[MACE-MPA-0+D3(BJ) (machine-learned potential)] Cd5 Hg1 Se4 Te2 (No. 156), +4.5% strain along [112̄0], no Poisson relaxation: E_strain = 11.08 meV/atom, uniaxial stress σ (positive in tension) = 2.462 GPa
[r2SCAN] cubic niobium-three-tin, lithium substitutional on niobium, 1/24 substitution: unit-cell parameter a = 5.299 Å, mean dopant-site bond length (CN = 14) = 3.109 Å, relative variation of the volume per atom = -0.300 %
[r2SCAN with spin–orbit coupling] P4 Sr3 (No. 43), conduction electrons (remark: The undoped crystal's own electrons and holes change the coefficient by 10 μV/K or more up to 10¹⁸ per cm³ at 900 K, and the second set's often at heavier doping and lower temperature too. Those values hang on the gap, and on giving electrons and holes the same relaxation time. r2SCAN usually makes a gap too narrow. HSE06 gives these bands a gap of 1.49 eV): maximum power factor per unit relaxation time (PF/τ) for Seebeck magnitudes ≥ 100 μV/K at 300 K = 11 ×10¹⁰ W/(m K² s)
[r2SCAN] C2 Cr1 Y1 (No. 194): shortest C–C bond length = 1.49 Å, nearest-neighbour bond length d(Cr–C) = 2.10 Å, nearest-neighbour bond length d(Y–C) = 2.57 Å
[r2SCAN] Mo1 Ti3 V1 (No. 11), (112) surface plane: WF = 4.28 eV
[r2SCAN+rVV10] Bi2 N1 P1 Sr6 (No. 14): elastic stiffness constant C46 = 1.8 GPa
[r2SCAN] Cu2 Ge1 Pd3 (No. 65), [010] axis strained uniaxially by -3%: near-Fermi-level density of states (DOS, window half-width ≈ 0.2 eV) = 0.245 states/eV per atom, E_strain = 4.286 meV/atom, uniaxial stress σ (positive in tension) = -3.261 GPa
[r2SCAN+rVV10] Bi1 S1 Sb1 Te2 (No. 160): energy offset between the first and second valence bands = 0.87 eV
[HSE06] La2SiO5 (P21/c), (10-1) surface, ending in O over 2 O, from the bulk band edges: CBM depth below vacuum = 0.67 eV
[r2SCAN] Cu2 Ni15 Sr2 (No. 166): net magnetic moment μ = 0.44 μ_B/atom
[r2SCAN] manganese tetraboride (No. 58), neutral manganese vacancy, Mn-rich growth conditions: formation energy of the unrelaxed defect = 4.06 eV, total moment difference (final − initial) = 3.1 Bohr magnetons
[HSE06] Ca2MnAlO5 (Ima2): m_e* = 0.42 m_0
[r2SCAN] Ag4 Mg2 Sr1 (No. 139), [110] axis strained uniaxially by +1%: volume = 21.3 Å3/atom
[r2SCAN+rVV10] As1 Li1 Se2 (No. 14): density = 4.56 g/cm³, atomisation energy per atom = 3.15 eV per atom
[r2SCAN] cubic Laves phase lanthanum dialuminide (No. 227): total e–ph coupling constant = 0.63, share of the total EPC constant due to the three lowest-frequency phonon branches = 29 %, superconducting T_c = 3.1 K, anisotropic superconducting transition temperature = 3.2 K, McMillan T_c = 3.5 K, superconducting transition temperature from the Allen–Dynes formula = 3.6 K; vs experiment: superconducting temperature = 3.2 K
[r2SCAN shifted to the HSE06 gap] Cd1 Cs1 F6 Sc1 (No. 74): long-wavelength index of refraction = 1.47, high-frequency dielectric constant = 2.16, 589 nm refractive index = 1.48, birefringence in the long-wavelength limit = 0.013, refractive-index anisotropy at 589 nm = 0.014, Abbe number V_d = 74